Calculated properties

cubic ScN
functional: BLYP
volume of the unit cell: 94.32 Å³
number of formula units Z: 4
volume per atom: 11.79 Å³

YbLiH3 in Pm-3m
functional: PBE
volume of the unit cell: 45.95 Å³
number of atoms in the cell: 5

GeO2 in I213
functional: r²SCAN
volume of the unit cell (36 atoms): 722.5 Å³

perovskite InBiO3 in Pna2_1
functional: PET-MAD-S 1.6 (machine-learned potential)
cell volume: 282.3 Å³
number of formula units Z: 4

Sn3TiHf4O16 in Immm
functional: r²SCAN
conventional cell volume: 582.7 Å³
number of atoms in the cell: 48
volume per atom: 12.14 Å³

FeRu2Hf3 in P4/mmm
functional: PBEsol
unit-cell volume: 96.03 Å³
number of atoms in the cell: 6

NbTa3ZrHfC6 in Cm
functional: r²SCAN
unit-cell volume: 279.4 Å³
number of atoms in the cell: 24
volume per atom: 11.64 Å³

β-Cu2As2O7
functional: r²SCAN
volume of the conventional unit cell (Z = 2): 256.7 Å³

BeMgSi2P4 in I-4
functional: r²SCAN
conventional cell volume: 299.8 Å³
number of formula units Z: 2

ZnH4As2O8 in Fdd2
functional: r²SCAN
unit-cell volume (120 atoms): 1477 Å³

Bi3InNi2 in P4_2/mcm
functional: PBEsol
volume of the unit cell (Z = 2): 269.8 Å³

SrZn3O4 in Pmn21
functional: r²SCAN
unit cell volume (16 atoms): 217.9 Å³